First-principles data

## Ru2N (space group R-3m)
rSCAN results
unit-cell volume (hexagonal axes, Z = 3): 99.05 Å³

## Cu2GaAlSe4 (space group C2)
r2SCAN results
cell volume: 347.5 Å³
number of formula units Z: 2

## PtPb3 (space group Cmcm)
r2SCAN results
volume of the unit cell (Z = 4): 429.9 Å³
volume per atom: 26.87 Å³

## TiWO5 (space group I4mm)
LDA results
unit-cell volume (Z = 2): 238.0 Å³

## WTiSi4 (space group Cmme)
PBE results
volume of the conventional unit cell: 336.3 Å³
number of atoms in the cell: 24

## RbAuF6 (space group R-3)
r2SCAN results
cell volume (hexagonal axes): 382.3 Å³
number of formula units Z: 3

## NbW (space group Pm-3m)
PET-OMAD-S (machine-learned potential) results
unit cell volume: 33.06 Å³
number of atoms in the cell: 2

## Ba2CuNiGe6 (space group Amm2)
MACE-MPA-0 (machine-learned potential) results
unit cell volume (20 atoms): 429.7 Å³
volume per atom: 21.49 Å³